First-principles data

crystal; symmetry; theory; width of hyperbolic range [eV]; mean interband ε2 from 800 to 2500 nm
intermetallic Zn2Ga9Al; P4/mmm; r2SCAN; 0.00; 48
LaRhPtGa2; P4/nmm; r2SCAN; 0.00; 40
Mg2Ni12P7 (magnesium nickel phosphide); P-3; r2SCAN; 0.00; 37
CrNiRh2; Pmmm; r2SCAN; 0.00; 74
Zn3Ga2Al3; Immm; r2SCAN; 0.00; 51
La8Ge3AsTe4; R-3m; r2SCAN+rVV10; 0.00; 6.3
Mo9NiSi6 (molybdenum nickel silicide); I-42m; r2SCAN; 0.00; 61
intermetallic Cu5AuGa2; I4/mmm; r2SCAN; 0.00; 16
La3P2Se; P-3m1; r2SCAN+rVV10; 0.00; 3.9
Ni8BAs2; C2/m; r2SCAN; 0.00; 40
intermetallic YMgPt4Al2; R-3m; r2SCAN; 0.00; 48
intermetallic SrRhSn; P4/nmm; r2SCAN+rVV10; 0.00; 18